Crystal & Symmetry & Method & Upper limit over lower limit of the lowest-frequency gap in the r2SCAN+U phonon spectrum (set to 1 without a gap) & Zero-point energy (r2SCAN+U) [meV atom⁻¹] & Vibrational entropy at 298 K (r2SCAN+U) [J/(mol K)] \\
\hline
sodium cuprate(III) (NaCuO2) & Pnma & r²SCAN+U, harmonic & 1.14 & 63.7 & 80.4 \\